Computed values

According to DFT-HSE06, the thorium protactinium oxide Th9PaO20 (P-1) has a computed VBM–CBM gap of 2.29 eV. According to DFT-r2SCAN, SrNi2Al9 (P6/mmm) has a Sr RMS displacement per axis at 298 K of 0.119 Å, a Ni RMS displacement per axis at 298 K of 0.070 Å and an Al RMS displacement per axis at 298 K of 0.091 Å. At the HSE06 + SOC level, p-type conduction in indium fluoride InF2 (C2/c) shows a thermoelectric power (TEP) at 300 K with doping of 1e+18 per cubic centimetre of 562 uV/K, a thermoelectric power (TEP) at 300 K with doping of 1e+19 per cubic centimetre of 365 uV/K, a thermoelectric power (TEP) at 300 K with doping of 1e+20 per cubic centimetre of 179 uV/K and a thermoelectric power (TEP) at 300 K with doping of 1e+21 per cubic centimetre of 37 uV/K. At the vdW-DF2 level, copper(I) nitrate (R-3c) shows an electron band mass of 1.52 mₑ. At the r²SCAN with HSE06 band edges level, TaPt3 on SiGe(110) (remark: this method failed its lab check) shows a barrier height Φ_Bn of 0.67 eV and a barrier height Φ_Bp of 0.37 eV. According to DFT-r2SCAN, 15R-zinc sulfide (R3m) has a max. EO coefficient r_ij of 1.98 pm/V, a (n³r)_max of 25.3 pm/V and a highest n³r normalized by the relative permittivity in the field direction of 2.90 pm/V. At the DFT-r2SCAN level, PuSF (P4/nmm) shows an occupation n_2p per F atom of 5.5 and an occupied F 2p band center relative to the Fermi level of -7.09 eV. At the r²SCAN+rVV10 level, the cesium gadolinium chloride Cs3Gd2Cl9 (P-3m1) shows a mean atomic volume of 32.2 Å³/atom. According to DFT-PBEsol, Ag3Pd5 (Imm2) has a mean atomic volume of 15.3 Å³/atom. At the DFT-PBEsol level, the beryllium mercury magnesium selenide BeHgMg2Se4 (R3m) (at the lattice parameters of BeHgMg2S4) (remark: without LO-TO splitting) shows a highest optical phonon frequency at Γ of 569 cm-1. At the r²SCAN+rVV10 level, C6H11N7O4 (P-1) shows a band gap pressure coefficient of -151 meV/GPa, a computed slope of E_g versus the natural logarithm of volume of 3.21 eV, a computed direct-gap volume deformation potential a_V of 2.69 eV and a hydrostatic bulk modulus of 21.3 GPa. According to r²SCAN+rVV10, Y2TeS2 (Immm) has an average phonon frequency of the Y atoms of 144 cm-1, an average phonon frequency of the Te atoms of 89 cm-1 and an average phonon frequency of the S atoms of 235 cm-1.